DFT results

ordered Ta1.5Nb0.5Se5 (space group No. 25) by r2SCAN meta-GGA → cell volume V (14 atoms) 367.0 Å³, volume per atom 26.21 Å³
ramsdellite TiO2 (space group Pnma) by r2SCAN+rVV10 → cell volume (12 atoms) 133.2 Å³, volume per atom 11.10 Å³
Ta3FeRh2 (space group No. 123) by HSE06 hybrid DFT → unit cell volume (Z = 1) 90.10 Å³
LuNbO4 (space group No. 14) by DFT (PBEsol) → unit cell volume (12 atoms) 151.5 Å³
Pt4GaBi5 (space group No. 12) by r2SCAN meta-GGA → unit cell volume 491.2 Å³, number of atoms in the cell 20, volume per atom 24.56 Å³
TiTe2 (space group No. 186) by HSE06+D3(BJ) → volume of the conventional unit cell 149.5 Å³, number of formula units Z 2
Th5SiSe5 (space group No. 12) by r2SCAN meta-GGA → conventional cell volume (Z = 2) 628.5 Å³
La2CoGa8 (space group No. 123) by DFT (PBEsol) → volume of the conventional unit cell (Z = 1) 210.9 Å³
L10 PdCu (space group No. 123) by rMS-RPBEl → conventional cell volume (2 atoms) 26.39 Å³, volume per atom 13.20 Å³
MgRuGe (space group No. 129) by r2SCAN meta-GGA → cell volume (6 atoms) 103.4 Å³, volume per atom 17.23 Å³
TiNbRu3Ga (space group No. 38) by DFT (PBEsol) → volume of the conventional unit cell (12 atoms) 171.8 Å³
MnP-type PtSi by CHGNet 0.3.0 (machine-learned potential) → cell volume V (Z = 4) 124.4 Å³
Cd3HgZn2Se6 (space group Cm) by DFT-LDA → volume of the conventional unit cell 613.3 Å³, number of atoms in the cell 24, volume per atom 25.55 Å³
RhO2 (space group No. 141) by BLYP → volume of the conventional unit cell 152.0 Å³, number of formula units Z 4
half-Heusler LuNiBi by DFT-LDA → conventional cell volume (12 atoms) 241.7 Å³
CaY3Pt4 (space group Pm) by r2SCAN meta-GGA → cell volume 178.0 Å³, number of atoms in the cell 8